Simulation summary

Ta<sub>5</sub>Sb<sub>4</sub> (I4/m, No. 87)
functional: r2SCAN
average Ta Bader charge: 0.63 e
average Sb Bader charge: -0.79 e

LaTh3N4 (Cmmm)
functional: r2SCAN
intraband plasma frequency: 4.79 eV
root-mean-square Fermi velocity: 6.43 ×10⁵ m/s
electrical resistivity times electron MFP: 14.6 ×10⁻¹⁶ Ω m²
lowest Drude plasma frequency: 4.63 eV
largest principal plasma frequency: 4.93 eV
ρλ product along the best axis: 14.3 ×10⁻¹⁶ Ω m²

SnGe<sub>2</sub>O<sub>4</sub> (P4<sub>2</sub>/mbc, No. 135)
functional: r2SCAN
root-mean-square displacement of Sn along one axis at 298 K: 0.075 Å
root-mean-square displacement of Ge along one axis at 298 K: 0.090 Å
root-mean-square displacement of O along one axis at 298 K: 0.095 Å

LaMgAuAl₂ (#44)
functional: r2SCAN
spectral width of the hyperbolic regime: 0.00 eV
mean ε2 over 800–2500 nm (interband only, no Drude term): 32

Sm2MgIrO6 (P21/c)
functional: r2SCAN shifted to the HSE06 gap
refractive index approximately perpendicular to (001) at a wavelength of 589 nm: 1.12
b-axis refractive index at 589 nm: 1.19
refractive index at 589 nm in a direction 8° from the a axis: 1.54

Rh<sub>12</sub>BaB<sub>6</sub> (R-3m, No. 166)
functional: r2SCAN
single-crystal elastic constant C11: 323 GPa
single-crystal elastic constant C12: 170 GPa
single-crystal elastic constant C13: 147 GPa
single-crystal elastic constant C33: 361 GPa
single-crystal elastic constant C44: 96.4 GPa
single-crystal elastic constant C14: -20.4 GPa

InLi<sub>2</sub>Br<sub>3</sub> (P-4m2, No. 115), P = 4 GPa
functional: SevenNet-l3i5 (machine-learned potential)
average volume per atom: 24.1 Å^3/atom

EuBaI<sub>2</sub>Br<sub>2</sub> (P2/c, No. 13)
functional: r2SCAN+rVV10
magnetic polarization J: 0.34 T

Mg<sub>2</sub>BaP<sub>2</sub> (P-3m1, No. 164)
functional: r2SCAN0
E<sub>f</sub>: -1.18 eV per atom

Cu<sub>2</sub>AgSbS<sub>4</sub> (I-42m, No. 121)
functional: r2SCAN
calculated E<sub>g</sub>^SOC: 0.00 eV

CuCo<sub>3</sub>Zr<sub>4</sub> (Pmm2, No. 25)
functional: r2SCAN
remark: elastically unstable
single-crystal elastic constant C11: 173 GPa
single-crystal elastic constant C12: 84.5 GPa
single-crystal elastic constant C13: 98.5 GPa
single-crystal elastic constant C22: 181 GPa
single-crystal elastic constant C23: 123 GPa
single-crystal elastic constant C33: 190 GPa

SnRb<sub>2</sub>Po<sub>2</sub> (Ibam, No. 72)
functional: PBEsol
calculated minimum vertical band gap: 1.008 eV

Np<sub>2</sub>AcRb<sub>2</sub>O<sub>7</sub> (P2<sub>1</sub>, No. 4)
functional: r2SCAN+U
6d-projected electron count per Np site in the occupied bands: 1.5
DOS-weighted average of E − E<sub>VBM</sub> over occupied Np 6d states: -3.97 eV
5f-projected electron count per Np site in the occupied bands: 3.7
DOS-weighted average of E − E<sub>VBM</sub> over occupied Np 5f states: -1.45 eV
2p-projected electron count per O site in the occupied bands: 4.7
DOS-weighted average of E − E<sub>VBM</sub> over occupied O 2p states: -3.13 eV

W2CoAg (Pmm2)
functional: PBEsol
average volume per atom: 14.3 Å^3/atom

ZrTe (R-3m, No. 166)
functional: r2SCAN
E<sub>f</sub>: -0.56 eV per atom

Nb3Co2In3 (P-62m)
functional: r2SCAN
magnetic moment per atom: 0.29 μB per atom

Cu2Ga2SeS3 (C2), S 2p core level, reference: 2H-TaS2, in space group 194
functional: r2SCAN
electron binding energy with the valence band edge E<sub>v</sub> taken as zero: 162.42 eV
shift in binding energy: 1.61 eV
initial-state contribution to the core-level shift: 1.07 eV
screening contribution to ΔE<sub>B</sub>: 0.53 eV

Mo(110) [Im-3m]/CdCN<sub>2</sub>(01-12) [R-3m]
functional: r2SCAN+rVV10
remark: this method failed a lab check: work of separation
work of separation: 2.15 J/m2

AgGa5Se4S4 (P-42m), at 300 K
functional: r2SCAN
lattice component of thermal conductivity (κ<sub>l</sub>): 2.9 W/m-K
phonon thermal conductivity of the isotopically pure crystal: 2.9 W/m-K
lattice thermal conductivity κ<sub>L</sub> for 100 nm grains: 1.9 W/m-K
lattice thermal diffusivity α<sub>L</sub>: 1.8 mm²/s
C<sub>V</sub> per unit volume: 1.62 MJ/(m³ K)
anharmonic phonon line width in % of frequency (heat-capacity-weighted average): 1.6

Sc<sub>2</sub>NCl<sub>2</sub> (R-3m, No. 166)
functional: r2SCAN+rVV10
area-normalized exfoliation energy: 16.7 meV Å⁻²

V<sub>2</sub>O<sub>2</sub>CN<sub>2</sub> (P-3m1, No. 164)
functional: r2SCAN
main component V<sub>zz</sub> of the EFG tensor at O: -1.51 ×10²¹ V/m²
O-site field-gradient asymmetry parameter: 0.00
magnitude of the O quadrupole coupling constant: 0.936 MHz
highest nuclear quadrupole resonance frequency of oxygen: 0.281 MHz
main component V<sub>zz</sub> of the EFG tensor at N: 1.72 ×10²¹ V/m²
N-site field-gradient asymmetry parameter: 0.00

Y12Co6Cu (Im-3)
functional: r2SCAN
density of states at the Fermi energy: 0.71 per eV per atom

ordered Sr<sub>0.5</sub>Ca<sub>0.5</sub>GeN<sub>2</sub> (I-4, No. 82)
functional: r2SCAN
electron effective mass: 0.33 m₀

HfO2 (C2/m)
functional: r2SCAN
single-crystal elastic constant C46: -6.6 GPa

YZn(110) [Pm-3m]/Ca<sub>3</sub>BiN(110) [Pm-3m]
functional: r2SCAN+rVV10
minimum atom–atom distance between film and substrate: 3.19 Å

ordered Al<sub>0.75</sub>Ga<sub>0.25</sub>O (C2, No. 5)
functional: HSE12
calculated minimum vertical band gap: 3.977 eV
median optical transition energy E<sub>med</sub>: 8.755 eV

PdCu3Zn6 (P21/m)
functional: r2SCAN
Pd 4d PDOS at E<sub>F</sub> (states/eV/Pd atom): 0.18
Cu 3d PDOS at E<sub>F</sub> (states/eV/Cu atom): 0.064
Zn 3d PDOS at E<sub>F</sub> (states/eV/Zn atom): 0.006

glassy lanthanum titanium oxide (La<sub>0.54</sub>Ti<sub>0.46</sub>O<sub>1.73</sub>)
functional: r2SCAN+rVV10
remark: a learned potential made the glass; this method failed its lab check; its conductivities tend to be low
600 K thermal conductivity by the Allen-Feldman (AF) method: 0.917 W/m-K

CuYBaSe<sub>3</sub> (Cmcm, No. 63)
functional: r2SCAN + SOC
remark: The undoped crystal's own electrons and holes change the coefficient by 10 μV/K or more up to 10¹⁸ per cm³ at 900 K, and the second set's often at heavier doping and lower temperature too. Those values hang on the gap, and on giving electrons and holes the same relaxation time. r2SCAN usually makes a gap too narrow. HSE06 gives these bands a gap of 1.68 eV
electrical conductivity per relaxation time σ/τ of the undoped material at 600 K: 4.4e-05 ×10¹⁸ per Ω m s
electrical conductivity per relaxation time σ/τ of the undoped material at 900 K: 0.0038 ×10¹⁸ per Ω m s

Ta<sub>2</sub>MnBa<sub>3</sub>O<sub>9</sub> (P-3m1, No. 164)
functional: r2SCAN+U
E<sub>f</sub>: -3.26 eV per atom

Ag<sub>3</sub>SbBr<sub>2</sub>F<sub>6</sub> (C2/m, No. 12), F 1s core electrons, reference: LiF, in space group 225
functional: r2SCAN
shift in binding energy: 2.83 eV
initial-state contribution to the core-level shift: 4.24 eV
screening contribution to ΔE<sub>B</sub>: -1.41 eV

LaNi2Al9 (P6/mmm)
functional: r2SCAN
density of states at the Fermi energy: 0.43 per eV per atom